Calculated properties

ZrY$_{3}$Sb$_{4}$ (space group Cmmm, #65) was studied in r2SCAN+rVV10, where its E$_{hull}$ equals 36 meV per atom, its cohesive energy (E$_{coh}$) equals 5.00 eV per atom, its electronic density of states at the Fermi level N(E$_{F}$) equals 0.28 per eV per atom, its bare linear specific-heat coefficient γ$_{b}$ equals 5.28 mJ/(mol K²), its ρ$_{calc}$ equals 6.25 g/cc and its formation enthalpy with spin-orbit coupling equals -1.229 eV per atom.
Within r2SCAN meta-GGA, garnet-type Zn$_{3}$Ca$_{3}$Te$_{2}$O$_{12}$ is found to have a C$_{V}$,m at 50 K of 50 J/(mol K), a C$_{V}$,m at 100 K of 154 J/(mol K), a C$_{V}$,m at 200 K of 302 J/(mol K), a C$_{V}$,m at 298 K of 380 J/(mol K), a C$_{V}$,m at 600 K of 462 J/(mol K) and a C$_{V}$,m at 1000 K of 484 J/(mol K).
Within r2SCAN meta-GGA, Ca$_{3}$K$_{2}$Si$_{3}$O$_{10}$ (space group C2/c, #15) is found to have a phonon contribution to the entropy (T = 50 K) of 20 J/(mol K), a phonon contribution to the entropy (T = 100 K) of 86 J/(mol K), a phonon contribution to the entropy (T = 200 K) of 229 J/(mol K), a phonon contribution to the entropy (T = 298 K) of 347 J/(mol K), a phonon contribution to the entropy (T = 600 K) of 605 J/(mol K) and a phonon contribution to the entropy (T = 1000 K) of 819 J/(mol K).
Within r2SCAN meta-GGA, Y(ClO4)3 (space group P63/m) is found to have a phonon contribution to the entropy (T = 50 K) of 37 J/(mol K), a phonon contribution to the entropy (T = 100 K) of 104 J/(mol K), a phonon contribution to the entropy (T = 200 K) of 218 J/(mol K), a phonon contribution to the entropy (T = 298 K) of 307 J/(mol K), a phonon contribution to the entropy (T = 600 K) of 515 J/(mol K) and a phonon contribution to the entropy (T = 1000 K) of 699 J/(mol K).
Within r2SCAN meta-GGA, Pt$_{3}$Mn$_{2}$Mg (space group P4/mmm, #123) is found to have an E$_{hull}$ of 18 meV per atom, a cohesive energy (E$_{coh}$) of 4.99 eV per atom, an electronic density of states at the Fermi level N(E$_{F}$) of 0.22 per eV per atom, a bare linear specific-heat coefficient γ$_{b}$ of 3.18 mJ/(mol K²), a ρ$_{calc}$ of 13.28 g/cc and a formation enthalpy with spin-orbit coupling of -0.766 eV per atom.
Within r2SCAN+rVV10, NpPb$_{2}$Li$_{3}$Se$_{6}$ (space group C2/m, #12) is found to have an E$_{hull}$ of 48 meV per atom, a cohesive energy (E$_{coh}$) of 3.81 eV per atom, an electronic density of states at the Fermi level N(E$_{F}$) of 0.30 per eV per atom, a bare linear specific-heat coefficient γ$_{b}$ of 8.6 mJ/(mol K²), a ρ$_{calc}$ of 6.65 g/cc and a formation enthalpy with spin-orbit coupling of -1.088 eV per atom.
Hf3NiPt2 (space group Cmcm) was studied in r2SCAN, harmonic, at constant volume, where its r²SCAN-calculated harmonic lattice heat capacity C$_{v}$ at 298 K equals 145.2 J/(mol K).
Within r2SCAN, harmonic, at constant volume, CdPd$_{5}$Sb (space group P4/mmm, #123) is found to have a r²SCAN-calculated harmonic lattice heat capacity C$_{v}$ at 298 K of 168.7 J/(mol K).
Ba2Zn5Ge3 (space group Ibam) was studied in r2SCAN meta-GGA, where its E$_{hull}$ equals 16 meV per atom, its cohesive energy (E$_{coh}$) equals 2.72 eV per atom, its electronic density of states at the Fermi level N(E$_{F}$) equals 0.30 per eV per atom, its bare linear specific-heat coefficient γ$_{b}$ equals 7.1 mJ/(mol K²) and its ρ$_{calc}$ equals 6.32 g/cc.
Zr$_{0.61}$Ti$_{0.39}$O$_{2}$ glass was studied in r2SCAN+rVV10 (remark: a learned potential made the glass), where its vibrational entropy at 300 K equals 2.14 k_B per atom and its vibrational zero-point energy equals 71.2 meV per atom.
Within PET-MAD, by thermodynamic integration, W7Mo (space group Im-3m) is found to have a m.p. (universal ML force field) of 3148 K, a heat of fusion by a universal potential of 450.4 kJ/mol and a solid-to-liquid volume change predicted by a foundation-model potential of 6.0 %.
Within r2SCAN meta-GGA, AlLiB$_{2}$O$_{5}$ (space group C2/c, #15) is found to have a C$_{V}$,m at 50 K of 17.1 J/(mol K), a C$_{V}$,m at 100 K of 47.7 J/(mol K), a C$_{V}$,m at 200 K of 96.3 J/(mol K), a C$_{V}$,m at 298 K of 129.6 J/(mol K), a C$_{V}$,m at 600 K of 182.7 J/(mol K) and a C$_{V}$,m at 1000 K of 206.1 J/(mol K).
Within r2SCAN, harmonic, Mn2FeB2 (space group P4/mbm) is found to have a r2SCAN ratio of the top to the bottom of the first phonon gap (1 if gapless) of 1.5, a r2SCAN ZPE of 68.4 meV per atom and a DFT (r2SCAN) vibrational entropy at T = 298 K of 83.0 J/(mol K).
Ba3ZrIr2O9 (space group P63/mmc) was studied in r2SCAN meta-GGA, where its phonon contribution to the entropy (T = 50 K) equals 30 J/(mol K), its phonon contribution to the entropy (T = 100 K) equals 104 J/(mol K), its phonon contribution to the entropy (T = 200 K) equals 243 J/(mol K), its phonon contribution to the entropy (T = 298 K) equals 354 J/(mol K), its phonon contribution to the entropy (T = 600 K) equals 586 J/(mol K) and its phonon contribution to the entropy (T = 1000 K) equals 770 J/(mol K).
Pt$_{4}$Mo (space group I4/m, #87) was studied in PBEsol+DMFT, where its electronic specific-heat coefficient γ equals 9.965 mJ/(mol K²).
AlCa$_{2}$Si (space group P2$_{1}$/m, #11) was studied in r2SCAN meta-GGA, where its E$_{hull}$ equals 35 meV per atom, its cohesive energy (E$_{coh}$) equals 3.57 eV per atom, its electronic density of states at the Fermi level N(E$_{F}$) equals 0.41 per eV per atom, its bare linear specific-heat coefficient γ$_{b}$ equals 3.84 mJ/(mol K²) and its ρ$_{calc}$ equals 2.15 g/cc.
CoNiV2Sb4 (space group P-3m1) (+0.75% biaxial strain in the (0001) plane) was studied in PBEsol+DMFT, where its electronic specific-heat coefficient γ equals 25.320 mJ/(mol K²).
Within r2SCAN+rVV10, BeK$_{4}$As$_{2}$ (space group R-3m, #166) is found to have a C$_{V}$,m at 50 K of 80.5 J/(mol K), a C$_{V}$,m at 100 K of 127.4 J/(mol K), a C$_{V}$,m at 200 K of 154.0 J/(mol K), a C$_{V}$,m at 298 K of 162.4 J/(mol K), a C$_{V}$,m at 600 K of 170.8 J/(mol K) and a C$_{V}$,m at 1000 K of 172.9 J/(mol K).
Within PBEsol+DMFT, Ti$_{2}$MgC (space group R3m, #160) is found to have an electronic specific-heat coefficient γ of 7.128 mJ/(mol K²).
Np$_{2}$Rb$_{5}$F$_{12}$ (space group P-1, #2) was studied in r2SCAN+U, where its E$_{hull}$ equals 49 meV per atom, its electronic density of states at the Fermi level N(E$_{F}$) equals 0.49 per eV per atom, its bare linear specific-heat coefficient γ$_{b}$ equals 21.8 mJ/(mol K²), its ρ$_{calc}$ equals 4.90 g/cc and its total DOS at the Fermi energy calculated with SOC equals 0.52 per eV per atom.
Within r2SCAN+U, RuFeBa$_{4}$O$_{8}$ (space group Cmmm, #65) is found to have a C$_{V}$,m at 50 K of 64 J/(mol K), a C$_{V}$,m at 100 K of 153 J/(mol K), a C$_{V}$,m at 200 K of 253 J/(mol K), a C$_{V}$,m at 298 K of 297 J/(mol K), a C$_{V}$,m at 600 K of 335 J/(mol K) and a C$_{V}$,m at 1000 K of 343 J/(mol K).
Pd$_{5}$CrSb (space group P4/mmm, #123) was studied in r2SCAN meta-GGA, where its E$_{hull}$ equals 25 meV per atom, its cohesive energy (E$_{coh}$) equals 4.08 eV per atom, its electronic density of states at the Fermi level N(E$_{F}$) equals 0.53 per eV per atom, its bare linear specific-heat coefficient γ$_{b}$ equals 8.82 mJ/(mol K²), its ρ$_{calc}$ equals 10.07 g/cc and its formation enthalpy with spin-orbit coupling equals -0.284 eV per atom.
A (001) slab of PtNi (space group I4$_{1}$/amd, #141) (9.5-Å-thick slab) was studied in PBEsol+DMFT, where its electronic specific-heat coefficient γ equals 16.990 mJ/(mol K²).
CrSc$_{3}$K$_{3}$Te$_{8}$ (space group R-3m, #166) was studied in r2SCAN+rVV10, where its E$_{hull}$ equals 46 meV per atom, its cohesive energy (E$_{coh}$) equals 3.83 eV per atom, its electronic density of states at the Fermi level N(E$_{F}$) equals 0.15 per eV per atom, its bare linear specific-heat coefficient γ$_{b}$ equals 5.5 mJ/(mol K²), its ρ$_{calc}$ equals 4.48 g/cc and its formation enthalpy with spin-orbit coupling equals -1.216 eV per atom.